Simulation summary

| Formula | Space group | Functional | Result |
|---|---|---|---|
| CrO₈Ta₂Zn₂ | P-1 | r2SCAN+U | C45 -0.2 GPa; C46 1.3 GPa; C56 -0.7 GPa |
| Ba2GaSe4 | P21/c | r2SCAN+rVV10 | C11 72.3 GPa; C12 18.6 GPa; C13 24.5 GPa; C22 68.7 GPa; C23 22.7 GPa; C33 50.1 GPa |
| O₉Ta₂Zn₄ | P-1 | r2SCAN | C11 226 GPa; C12 104 GPa; C13 109 GPa; C22 202 GPa; C23 110 GPa; C33 202 GPa |
| COSc₂ | C2/c | r2SCAN | C11 371 GPa; C12 74.4 GPa; C13 92.2 GPa; C22 374 GPa; C23 93.0 GPa; C33 312 GPa |
| C₄H₄N₂S₂ | P2₁/c | r2SCAN+rVV10 | C46 -1.2 GPa |
| IrPt4 | R-3m | r2SCAN | C11 402 GPa; C12 247 GPa; C13 221 GPa; C33 426 GPa; C44 77.0 GPa; C14 -18.9 GPa |
| Mg₂PdPt₅ | Pbam | r2SCAN | C11 307 GPa; C12 111 GPa; C13 161 GPa; C22 305 GPa; C23 162 GPa; C33 258 GPa |
| Al₂LaSb₄Sr₂ | C2/m | r2SCAN+rVV10 | C44 12.1 GPa; C55 18.2 GPa; C66 20.2 GPa; C15 3.7 GPa; C25 0.4 GPa; C35 -2.4 GPa |
| HgP₂ | P-3m1 | r2SCAN+rVV10 | C11 122 GPa; C12 20.5 GPa; C13 10.0 GPa; C33 36.1 GPa; C44 2.9 GPa; C14 -3.9 GPa |
| FeSn₆Y₂ | Cmmm | r2SCAN | C11 126 GPa; C12 36.7 GPa; C13 51.1 GPa; C22 101 GPa; C23 36.9 GPa; C33 112 GPa |
| AlCo₂La₂Mg₃ | Cm | r2SCAN | C44 50.6 GPa; C55 36.6 GPa; C66 25.2 GPa; C15 -4.0 GPa; C25 3.9 GPa; C35 -1.9 GPa |
| Cr₆Ge₆Tb | Amm2 | r2SCAN | C44 78.5 GPa; C55 84.5 GPa; C66 85.6 GPa |
| MoZr₃ | Imm2 | r2SCAN | C44 50.4 GPa; C55 36.7 GPa; C66 49.8 GPa |
| B₄BaMo₃O₁₂ | C2 | r2SCAN+U | C46 -9.4 GPa |
| SrPdAgSb2 | P4/nmm | r2SCAN | C11 95.2 GPa; C12 49.5 GPa; C13 59.9 GPa; C33 102 GPa; C44 23.4 GPa; C66 20.8 GPa |
| C₆H₄Ag₂N₄ | P2₁/c | r2SCAN+rVV10 | C11 312 GPa; C12 55.1 GPa; C13 54.0 GPa; C22 27.9 GPa; C23 21.5 GPa; C33 33.9 GPa |